r2SCAN meta-GGA predicts that Ni$_{4}$Sn [Imma] has a net magnetic moment of 1.41 μB per formula unit.
HSE06 hybrid DFT predicts that Y$_{2}$MoO$_{6}$ [C2/c] has a net magnetic moment of 0.00 μB per formula unit.